compound & space group & functional & cell volume [Å³] & number of atoms in the cell \\
\hline
ordered In$_{0.75}$Ga$_{0.25}$N & P3m1, #156 & MACE-MPA-0 (machine-learned potential) & 120.5 & 8 \\